First-principles data

We ran r2SCAN on a random substitutional alloy of ZnSn₀.₇₅Si₀.₂₅P₂ (I4̄2d, No. 122) and found that its mean nearest neighbour distances (Sn–P) is 2.51 Å and its mean nearest neighbour distances (Si–P) is 2.29 Å. We ran r2SCAN+rVV10 on a random substitutional alloy of GeS₀.₁₀₄Se₀.₈₉₆ (Pnma, No. 62) and found that its mean nearest neighbour distances (Ge–S) is 2.44 Å and its mean nearest neighbour distances (Ge–Se) is 2.56 Å. When a random alloy of Cu0.125Ag0.875GaS2 (I-42d) is calculated with r2SCAN, the mean nearest neighbour distances (Cu–S) is 2.35 Å and the mean nearest neighbour distances (Ag–S) is 2.55 Å. We ran r2SCAN on a random substitutional alloy of SrSi₀.₅Ge₀.₅O₃ (C2/c, No. 15) and found that its mean nearest neighbour distances (Si–O) is 1.63 Å and its mean nearest neighbour distances (Ge–O) is 1.75 Å. We ran r2SCAN on a random alloy of Cu3As0.875Sb0.125Se4 (I-42m) and found that its mean nearest neighbour distances (As–Se) is 2.46 Å and its mean nearest neighbour distances (Sb–Se) is 2.59 Å.